At the GGA-PBEsol level, GaAl2InN4 in I-42m shows a cell volume of 188.8 Å³ and a number of atoms in the cell of 16. At the r²SCAN level, ZnPt2Ca2 in Fdd2 shows a volume of the conventional unit cell (40 atoms) of 845.6 Å³ and a volume per atom of 21.14 Å³. According to r²SCAN, MnZnN2 in P1 has a cell volume V of 178.9 Å³, a number of atoms in the cell of 16 and a volume per atom of 11.18 Å³. At the PET-OMat-S (machine-learned potential) level, PtNiCo2Zr8 in P422 shows a unit-cell volume (Z = 1) of 227.7 Å³. At the GFN1-xTB (tight binding) level, TiW3Se8 in P-6m2 shows a cell volume of 224.4 Å³ and a number of formula units Z of 1. At the GGA-PBE level, MnP-type PdGe in Pnma shows a cell volume (Z = 4) of 134.7 Å³. At the r²SCAN level, K2BaO2 in P-3m1 shows a volume of the unit cell of 106.2 Å³ and a number of atoms in the cell of 5. According to r²SCAN, TiGeO4 in Cmcm has a unit cell volume (24 atoms) of 278.4 Å³.